Simulation summary

Pa1 Se4 Ti1 (No. 10)
functional: r2SCAN+rVV10
conventional cell volume (Z = 1): 159.2 Å³

Pd8 Sc1 (No. 139)
functional: r²SCAN
conventional cell volume (18 atoms): 274.5 Å³

Mg1 Rh2 Si1 (No. 225)
functional: HSE12
conventional cell volume (16 atoms): 207.3 Å³

Mo1 Se1 Te1 (No. 187)
functional: PBE+D3(BJ)
conventional cell volume: 130.2 Å³
number of atoms in the cell: 6

Ac2 Ce1 Cu1 S5 (No. 36)
functional: r²SCAN
conventional cell volume (Z = 4): 877.3 Å³

O9 Sr3 Ta2 Zr1 (No. 164)
functional: MACE-MPA-0 (machine-learned potential)
conventional cell volume (Z = 1): 206.9 Å³

C5 Ti4 W1 (No. 166)
functional: MACE-MPA-0 (machine-learned potential)
conventional cell volume (hexagonal axes, Z = 3): 305.8 Å³
volume per atom: 10.19 Å³

Au1 Bi1 Te2 (No. 160)
functional: PBEsol
conventional cell volume (hexagonal axes, 12 atoms): 336.5 Å³
volume per atom: 28.04 Å³